The Va_{Te} defect in Ag₂CdGeTe₂Se₂ (space group Fmm2) (at the chemical potential limit most favorable to the defect) was studied in r²SCAN+rVV10 with HSE06 band edges (remark: further charges may be stable), where its energy of defect formation with the Fermi level at the gap centre equals 1.45 eV.
Pt3Ni3Cd2 (space group Pmmm) was studied in mBEEF (remark: doubtful: it includes the strain energy of another functional's geometry), where its enthalpy of formation equals -0.07 eV/atom.
VMnAs (space group P4/nmm) was studied in r²SCAN + SOC, where its magnetocrystalline anisotropy K equals -0.69 MJ/m³ and its magnetocrystalline anisotropy (MCA) equals -0.19 meV per magnetic atom.
Within HSE, HgAlInSe2Te2 (space group C2) is found to have a calculated smallest valence-to-conduction band gap at the same k-point of 1.633 eV and a directionally averaged hole effective mass (harmonic mean) of 0.294 m_e.
GaHfSbO₆ (space group P4₂nm) was studied in r²SCAN, where its hole effective mass in the ab plane equals 1.7 m_e and its hole effective mass along c equals 2.0 m_e.
Within PET-OMat-S (machine-learned potential), TiNiAl₂ (space group P3m1) is found to have an elastic stiffness constant C44 of 58.62 GPa, a Voigt-Reuss-Hill Poisson ratio ν_VRH of 0.304, an aggregate compressional wave velocity VP of 6.275 km s⁻¹, a speed of sound (shear waves, polycrystal) of 3.328 km s⁻¹ and a Debye characteristic temperature from elastic data of 452.4 K.
The O_{N} defect in Sr₅Mo₂N₇ (space group P1̄) (2i, frac. coords. 0.47 0.35 0.42, growth conditions minimizing the defect's E_form) was studied in r²SCAN with HSE06 band edges (remark: further charges may be stable), where its formation energy in the 0 charge state with the Fermi level at the valence band maximum equals 1.08 eV and its formation energy in the -1 charge state with the Fermi level at the valence band maximum equals 3.58 eV.
BaTmF₅ (space group C2/c) was studied in r²SCAN, where its electron effective mass mn* (density of states) equals 0.62 m_e, its NC (300 K) equals 1.2e+19 cm^-3, its energy separation between the two lowest conduction bands equals 0.49 eV, its effective mass (holes) equals 6.4 m_e, its mdh* equals 5.6 m_e and its hole effective density of states (Nv) at 300 K equals 3.3e+20 cm^-3.